First-principles data

[DFT-r2SCAN] Pd (palladium) in No. 139: ε″ (interband, 3 eV) = 9.0, ε″ (interband, 5 eV) = 4.8
[DFT-r2SCAN] Au2 Ba1 F8 in No. 82: band center of the strongest IR absorption = 576 cm^-1, highest infrared intensity among the vibrational modes = 483 km/mol, total infrared intensity = 1776 km/mol, maximum polar LO phonon wavenumber = 640 cm^-1
[r²SCAN+rVV10] Ac1 Al1 Ba1 Te4 in No. 11: E_f = -1.50 eV per atom
[DFT-r2SCAN] Al4Pu4O11 in Pm: effective density of states in the valence band at room temperature = 6.3e+19 cm^-3, valence-band separation E_v1 − E_v2 within the VBM spin channel = 0.58 eV, energy distance to the opposite-spin VBM = 0.03 eV
[DFT-HSE06] Ac1 Ce2 Np1 O8 in No. 47: computed band gap = 2.83 eV
[r²SCAN with HSE06 band edges] Cu6SnWS8 in F-43m, Cu on Sn's site, in the growth that favours it most: formation energy (charge -2, Fermi level at VBM) = 2.69 eV, formation energy (charge -3, Fermi level at VBM) = 4.77 eV
[r²SCAN+rVV10] Bi2MoO4(TeO3)2 in C2/c: computed minimum direct energy gap = 2.73 eV, computed electronic band gap E_g with SOC included = 2.47 eV
[HSE03] Pd2In3 in P-3m1, -1.6% biaxial strain in the (0001) plane: frequency of the lowest Γ-point optical mode (negative values denote imaginary frequencies) = 91.42 cm^-1
[DFT-PBEsol] YbPd2Pt in P4/mmm: reflectance (589 nm) = 54.28 %, refractive index n (λ = 589 nm) = 2.959, Im(ñ) at 589 nm = 3.196, refractive index n (λ = 193 nm) = 1.416, Im(ñ) at 193 nm = 2.128
[DFT-r2SCAN] Ca6 S8 Zr1 in No. 225: ratio of bulk modulus to shear modulus = 1.46, compressional wave velocity = 6.23 km/s, transverse wave speed c_T = 3.72 km/s, Debye sound velocity v_D = 4.12 km/s, θ_Debye = 425 K, minimum lattice thermal conductivity = 0.91 W/(m K)
[r²SCAN+U] Cd1 F5 Pu1 in No. 15: unsigned on-site spin magnetic moment (Pu, w/ SOC) = 4.20 Bohr magnetons, total spin moment (SOC included) = 4.86 μB per formula unit
[r²SCAN with HSE06 band edges] α′-digallium trisulfide in No. 9, gallium-on-sulfur antisite defect (GaS), Wyck. 4a, frac. coords. 0.2 0.09 0.63 (remark: further charges may be stable): transition level ε(3+/+) measured from the VBM = 0.51 eV, transition level ε(3+/+) measured down from the CBM = 2.43 eV, transition level ε(+/0) measured from the VBM = 1.65 eV, donor ionization energy (+/0) = 1.29 eV, acceptor ionization energy (0/-) = 2.02 eV, transition level ε(0/-) measured down from the CBM = 0.93 eV